DFT-PBE run on A15 W3Si (space group Pm-3n) finished: density = 15.93 g/cc, ΔE vs. competing phases = 75 meV per atom, E_coh = 7.49 eV atom⁻¹, DOS at EF = 0.41 per eV per atom; vs measured: density = 16.2 g/cm³ (X-ray)
r²SCAN+rVV10 run on USbN (space group I4/mmm, No. 139) finished: density = 9.76 g/cc, ΔE vs. competing phases = 80 meV per atom, E_coh = 5.70 eV atom⁻¹, DOS at EF = 0.23 per eV per atom
DFT-r2SCAN run on Rb2CrSiTe4 (space group I222, No. 23) finished: density = 4.49 g/cc, E_coh = 2.99 eV atom⁻¹
r²SCAN+rVV10 run on Pd2Pb2Ge (space group Pnnm, No. 58) finished: density = 11.05 g/cc, ΔE vs. competing phases = 29 meV per atom, E_coh = 4.13 eV atom⁻¹, DOS at EF = 0.42 per eV per atom
r²SCAN+rVV10 run on Tl2(C3H6)(B12H12) (space group P3) finished: density = 2.41 g/cc, ΔE vs. competing phases = 58 meV per atom, E_coh = 4.32 eV atom⁻¹
DFT-PBE run on AlO2H (space group R-3m, No. 166) finished: density = 3.17 g/cc, E_coh = 5.24 eV atom⁻¹; vs measured: AlO2H (orthorhombic): density = 3.44 g/cm³
r²SCAN+rVV10 run on Sc2OCl2 (space group P-3m1, No. 164) finished: density = 3.45 g/cc, ΔE vs. competing phases = 61 meV per atom, E_coh = 5.42 eV atom⁻¹, DOS at EF = 0.14 per eV per atom
DFT-PBEsol run on ordered Zr0.5Ti0.5C (space group P4/mmm, No. 123) finished: density = 5.923 g/cc, mean NN distance = 2.246 Å, average nearest-neighbor distance around Zr (CN = 6) = 2.253 Å, average nearest-neighbor distance around Ti (CN = 6) = 2.253 Å
DFT-PBE run on B2O3 (space group I213, No. 199), non-spin-polarized finished: density = 1.40 g/cc, E_coh = 6.74 eV atom⁻¹; vs measured: B2O3 (amorphous): density = 1.844 g/cm³ (291 to 298 K); B2O3 (phase not stated): cohesive energy = 748.81 kcal/mol, or 6.4943 eV per atom (single crystal, 0 K)
DFT-r2SCAN run on alpha-NaAsF6 finished: density = 3.21 g/cc, ΔE vs. competing phases = -187 meV per atom
DFT-r2SCAN run on Sr2MgZn3 (space group P-6m2) finished: density = 4.05 g/cc, ΔE vs. competing phases = 56 meV per atom, E_coh = 1.78 eV atom⁻¹, DOS at EF = 0.73 per eV per atom
DFT-r2SCAN run on V2Ga3 (space group P4/m) finished: density = 7.36 g/cc, ΔE vs. competing phases = 84 meV per atom, E_coh = 3.77 eV atom⁻¹, DOS at EF = 0.65 per eV per atom
DFT-r2SCAN run on ScZn2Ga3 (space group P4mm, No. 99) finished: density = 6.57 g/cc, ΔE vs. competing phases = 38 meV per atom, E_coh = 2.89 eV atom⁻¹, DOS at EF = 0.24 per eV per atom
DFT-r2SCAN run on NaTl3Se4 (space group P4/mcc, No. 124) finished: density = 7.09 g/cc, ΔE vs. competing phases = 13 meV per atom, E_coh = 2.70 eV atom⁻¹
r²SCAN+U run on CsPb2FeO6 (space group Pm, No. 6) finished: density = 5.85 g/cc, ΔE vs. competing phases = 57 meV per atom
r²SCAN+U run on Na2Co3Sb2O7 (space group P3, No. 143) finished: density = 4.49 g/cc